DFT results

compound  space group  functional  result
AuAgCs4F  P2_1/m  r²SCAN  Ag 4d partial density of states at the Fermi level per eV per Ag atom 0.003; Au 5d partial density of states at the Fermi level per eV per Au atom 0.008; F 2p partial density of states at the Fermi level per eV per F atom 0.023
Bi4SnS7  P21/m  r2SCAN+rVV10  modulus of rigidity 16.5 GPa; modulus of elasticity 42.5 GPa; Poisson ratio 0.29; ρ 6.42 g/cm³; K 29.8 GPa; A^U 1.9
PtSn2NbTe8  P2/m  r2SCAN+D3(BJ)  mean bond length between the Te site and its 3 nearest neighbours 2.862 Å
V2Se3  C2/m  r2SCAN+rVV10  elastic constant C11 41.0 GPa; elastic constant C12 12.2 GPa; elastic constant C13 8.1 GPa; elastic constant C22 153 GPa; elastic constant C23 13.3 GPa; elastic constant C33 161 GPa
SiGe(110) covered by LaScO3(100)  -  r2SCAN+rVV10  interfacial work of separation 1.88 J m⁻²; shortest interfacial contact distance 1.70 Å; interfacial dipole -2.02 eV
petalite (AlLiSi4O10)  -  r²SCAN  calculated smallest direct gap 6.14 eV
Ba3As2P  P-62m  HSE06+SOC  equilibrium electron-hole pair density of the undoped crystal at 600 K 7.6e+15 per cm³; equilibrium electron-hole pair density of the undoped crystal at 900 K 3.8e+17 per cm³
GaIn2BaGe  Imm2  r²SCAN  modulus of rigidity 19.8 GPa; modulus of elasticity 51.8 GPa; Poisson ratio 0.31; ρ 6.30 g/cm³; K 45.8 GPa; A^U 2.3